CsDyZnSe3 (space group Cmcm) was studied in r2SCAN+rVV10 (remark: 4f moments left out), where its magnetic moment per formula unit equals 0.00 μB.